Calculations on Cs₃Br₂I [#164] with HSE yield a cell volume V of 316.9 Å³ and a number of atoms in the cell of 6.
Calculations on C₈H₅F₃OS [#14] with r2SCAN+rVV10 yield a unit cell volume of 805.0 Å³ and a number of atoms in the cell of 72.
With GGA-PBEsol, we obtain for K₄AgAuSbAs [#8] a cell volume V of 494.7 Å³ and a number of formula units Z of 2.
Calculations on KLi₄NbO₅ [#2] with GGA-PBEsol yield a cell volume (Z = 2) of 237.6 Å³.